RbNiO2 in C2/m, temperature: 300
functional: r²SCAN+U
remark: without scattering by spins
lattice thermal conductivity along the most conductive direction at 300 K (BTE, r2SCAN+U): 12.35 W/m·K
average κL at 300 K without isotope scattering (r2SCAN+U, phonon BTE): 5.40 W/m·K
κph,a (300 K, r2SCAN+U BTE): 2.15 W/m·K
b-axis κL at 300 K from the phonon BTE with r2SCAN+U: 1.30 W/m·K
κL along c at 300 K (r2SCAN+U, phonon BTE): 12.35 W/m·K